* AgKRb$_{2}$F$_{5}$ in #12: r2SCAN shifted to the HSE06 gap refractive index at 589 nm normal to the bc plane 1.53, n (E ∥ b, λ = 589 nm) 1.54, index of refraction for c-polarized light (589 nm) 3.30
* C14H18CuIN4S2 in C2/c: r2SCAN+rVV10 shifted to the HSE06 gap refractive index n for 589 nm light polarised almost normal to the a–b plane 1.88, n (E ∥ b, λ = 589 nm) 1.89, refractive index at 589 nm in a direction 9° from the a axis 2.02
* (NO)(SO3Cl) in P21/c: r2SCAN+rVV10 shifted to the HSE06 gap refractive index at 589 nm in a direction 5° from the a axis 1.84, refractive index n for 589 nm light polarised almost normal to the a–b plane 2.00, n (E ∥ b, λ = 589 nm) 2.02
* Bi$_{2}$TeI in #166: r2SCAN+rVV10 shifted to the HSE06 gap real part of the refractive index at 589 nm with the electric field perpendicular to c 4.34, index of refraction for c-polarized light (589 nm) 3.78